Task: estimate the DFT-r2SCAN result for Ca5InSn4 (P4/mmm) (remark: metallic, and in good metals electrons carry most of the heat).
Answer: bulk over shear modulus 1.48, longitudinal sound speed 4.11 km/s, transverse sound speed 2.45 km/s, mean sound speed 2.71 km/s, Debye temperature 267 K and minimum lattice thermal conductivity 0.55 W/(m K)

Task: estimate the r2SCAN with HSE06 band edges result for a Na vacancy in NaY(PO4)F (C2/m) (remark: further charges may be stable).
Answer: zero phonon line (electron capture at charge 0) 5.90 eV, relaxation energy (electron capture at charge 0) 1.46 eV, mean phonon energy (electron capture at charge 0) 78 meV, lower bound on the Huang Rhys factor (electron capture at charge 0) 18.7, classical barrier to nonradiative capture (electron capture at charge 0) 3.39 eV and emission peak if radiative (electron capture at charge 0) 4.45 eV